Within PET-MAD-S 1.6 (machine-learned potential), In2SnSTe2 (P3m1, #156) (remark: without LO-TO splitting) is found to have a maximum zone-center phonon frequency (no LO-TO splitting) of 148 cm-1.
Within PET-OMat-S (machine-learned potential), HfIrCu (Cmcm, #63) (-0.8% biaxial strain in the (010) plane) (remark: without LO-TO splitting) is found to have a maximum zone-center phonon frequency (no LO-TO splitting) of 250 cm-1.